Calculated properties

| crystal | symmetry | case | functional | result | measured |
|---|---|---|---|---|---|
| NaNbMoO6 | No. 146 | - | r2SCANh | calculated band gap 3.54 eV | - |
| TlCuFe2S4 | No. 91 | - | a test of r2SCAN+rVV10's magnetic order (no splitting calculated) | mean altermagnetic splitting in HSE06 0.000 eV | - |
| Gd2Mg2PdAg3 | No. 224 | - | PBE | shear modulus 13 GPa; Young's modulus 37 GPa | - |
| CdZnCl4 | - | sheet | HSE06@PBE | electron affinity 3.56 eV | - |
| cubic lead zirconate | No. 221 | pressurized to 4 GPa | PET-OMat-S (machine-learned potential) | lowest optical phonon at the zone centre (negative if imaginary) -128.3 cm⁻¹ | - |
| (100) LiZrSiP surface | No. 129 | 5.3 Å thick film | PBE | work function 4.11 eV | - |
| Ge2O3Te | No. 46 | - | HSE06 | calculated least direct gap 2.95 eV | - |
| SrIF | R-3m | - | r²SCAN | density 4.25 g/cm³; energy above competing phases 136 meV/atom; cohesive energy 4.32 eV/atom | - |
| zinc-blende copper(I) bromide | - | - | r²SCAN | bulk modulus 50 GPa | bulk modulus = 39 GPa (zincblende) |
| Li2CaGa2 | No. 139 | wavelength: 633, thickness: 10 | PBE | least plasma energy over polarisations 3.94 eV; energy of the lowest plasmon 11.59 eV; lightness L* 81; width of the hyperbolic range of photon energy 0.00 eV | - |
| Sn4Sb3As | No. 221 | - | PET-OMAD-S (machine-learned potential) | shear modulus (Hill average) 26.72 GPa; Young's modulus (Hill average) 69.45 GPa; highest zone-centre vibration of the computed cell 135.1 cm⁻¹; Poisson's ratio (Hill average) 0.300; longitudinal speed of sound in a polycrystal 3.645 km/s; transverse speed of sound in a polycrystal 1.950 km/s | - |
| TiRhAl2 | No. 123 | lattice parameters set to TiAgAl2 values | PBEsol | lowest optical phonon at the zone centre (negative if imaginary) 86.76 cm⁻¹ | - |